Q: What does DFT (r2SCAN) give for cadmoselite (cadmium selenide) (pressurized to 4 GPa)?
A: The volumetric strain is -6.402 %.

Task: estimate the DFT-PBEsol result for SmNiRuGe2 (space group I-4m2, tetragonal) (pressurized to 1.5 GPa).
Answer: volumetric strain -1.244 %

Task: estimate the DFT (r2SCAN) result for Ga4AlP5 (space group I-4m2) (at 1.5 GPa).
Answer: volumetric strain -1.628 %

Task: estimate the DFT-PBEsol result for titanium dioxide (space group P63/mmc, hexagonal) (pressurized to 2 GPa).
Answer: volumetric strain -1.990 %

Task: estimate the DFT (r2SCAN) result for Pd2AgCu2In (space group P-6m2, hexagonal) (pressurized to 8 GPa).
Answer: volumetric strain -4.959 %

Q: What does r2SCAN+D3(BJ) give for HfZrTaS6 (space group P3m1, trigonal) (pressurized to 1 GPa)?
A: The volumetric strain is -2.608 %.

Q: What does DFT (r2SCAN) give for CoAuIn3 (space group P3m1, trigonal) (pressurized to 6 GPa)?
A: The volumetric strain is -4.998 %.